DFT results

Mg2Pd2Au (Cmc21, orthorhombic) by DFT-r2SCAN -> interband ε2 at 0.5 eV 112, interband ε2 at 0.75 eV 67, interband ε2 at 1 eV 38, interband ε2 at 1.25 eV 22, interband ε2 at 1.5 eV 17, interband ε2 at 2 eV 11
RhIr2Ga4 (I4/mmm) by DFT-r2SCAN -> interband ε2 at 0.5 eV 53, interband ε2 at 0.75 eV 63, interband ε2 at 1 eV 52, interband ε2 at 1.25 eV 18, interband ε2 at 1.5 eV 11, interband ε2 at 2 eV 18
Sr2CaPt4Sn3 (P-4m2, tetragonal) by DFT-r2SCAN -> interband ε2 at 0.5 eV 76, interband ε2 at 0.75 eV 47, interband ε2 at 1 eV 27, interband ε2 at 1.25 eV 22, interband ε2 at 1.5 eV 18, interband ε2 at 2 eV 10
La6Ni6P17 (I-43m, cubic) by DFT-r2SCAN -> interband ε2 at 0.5 eV 16, interband ε2 at 0.75 eV 9.0, interband ε2 at 1 eV 8.6, interband ε2 at 1.25 eV 8.8, interband ε2 at 1.5 eV 10, interband ε2 at 2 eV 15
MgRuZn (Imma, orthorhombic) by DFT-r2SCAN -> interband ε2 at 0.5 eV 35, interband ε2 at 0.75 eV 31, interband ε2 at 1 eV 29, interband ε2 at 1.25 eV 20, interband ε2 at 1.5 eV 17, interband ε2 at 2 eV 24
Cu9Zn2Ga (P4/mmm, tetragonal) by DFT-r2SCAN -> interband ε2 at 0.5 eV 65, interband ε2 at 0.75 eV 20, interband ε2 at 1 eV 8.5, interband ε2 at 1.25 eV 4.6, interband ε2 at 1.5 eV 3.0, interband ε2 at 2 eV 3.6
Hf2Rh (I4/mmm, tetragonal) by DFT-r2SCAN -> interband ε2 at 3 eV 15, interband ε2 at 5 eV 9.8
PdBiAs2 (C2/m, monoclinic) by DFT-r2SCAN -> interband ε2 at 3 eV 17, interband ε2 at 5 eV 7.1
Ca2MgCu2 (C2/c, monoclinic) by DFT-r2SCAN -> interband ε2 at 0.5 eV 118, interband ε2 at 0.75 eV 53, interband ε2 at 1 eV 33, interband ε2 at 1.25 eV 22, interband ε2 at 1.5 eV 13, interband ε2 at 2 eV 6.5
YRhSi (P21/c, monoclinic) by DFT-r2SCAN -> interband ε2 at 0.5 eV 33, interband ε2 at 0.75 eV 29, interband ε2 at 1 eV 28, interband ε2 at 1.25 eV 26, interband ε2 at 1.5 eV 23, interband ε2 at 2 eV 18
Mg6Cu6Zn (P6/mmm) by DFT-r2SCAN -> interband ε2 at 3 eV 5.0, interband ε2 at 5 eV 3.3
ScPt2Au (I-4m2, tetragonal) by DFT-r2SCAN -> interband ε2 at 3 eV 21, interband ε2 at 5 eV 9.3
HfRhCuZn (I-4m2, tetragonal) by DFT-r2SCAN -> interband ε2 at 3 eV 19, interband ε2 at 5 eV 10
Ta3RhIr2 (P4/mmm, tetragonal) by DFT-r2SCAN -> interband ε2 at 3 eV 24, interband ε2 at 5 eV 14
HfTaSe4 (P2/m) by r²SCAN+rVV10 -> interband ε2 at 3 eV 3.5, interband ε2 at 5 eV 8.3
RhAu2Sn4 (C2/m, monoclinic) by DFT-r2SCAN -> interband ε2 at 0.5 eV 86, interband ε2 at 0.75 eV 58, interband ε2 at 1 eV 36, interband ε2 at 1.25 eV 34, interband ε2 at 1.5 eV 28, interband ε2 at 2 eV 24
La2Ru2Sn2N (C2/m) by DFT-r2SCAN -> interband ε2 at 3 eV 13, interband ε2 at 5 eV 8.2
Ba4RhO (Cmcm, orthorhombic) by DFT-r2SCAN -> interband ε2 at 0.5 eV 18, interband ε2 at 0.75 eV 21, interband ε2 at 1 eV 19, interband ε2 at 1.25 eV 11, interband ε2 at 1.5 eV 9.1, interband ε2 at 2 eV 8.9
LaNiGa (Pnma, orthorhombic) by DFT-r2SCAN -> interband ε2 at 3 eV 13, interband ε2 at 5 eV 7.3
Hf6CoAl2 (P-62m) by DFT-r2SCAN -> interband ε2 at 3 eV 15, interband ε2 at 5 eV 9.0
Y2Pt6ZnB (R-3m, rhombohedral) by DFT-r2SCAN -> interband ε2 at 3 eV 13, interband ε2 at 5 eV 6.5
Ca2MgAsN (P4/mmm, tetragonal) by DFT-r2SCAN -> interband ε2 at 3 eV 6.3, interband ε2 at 5 eV 8.3
Zr3Cu4Ga2 (C2/m, monoclinic) by DFT-r2SCAN -> interband ε2 at 3 eV 13, interband ε2 at 5 eV 11
Sc5Mo2C7 (Cmmm, orthorhombic) by DFT-r2SCAN -> interband ε2 at 3 eV 14, interband ε2 at 5 eV 8.0